First-principles data

W$_5$TaTi$_2$ (C2/m), +3% biaxial strain in the (001) plane by DFT (r2SCAN) → largest Ta–ligand distance in the first coordination shell 2.846 Å, strain perpendicular to the (001) plane -3.094 %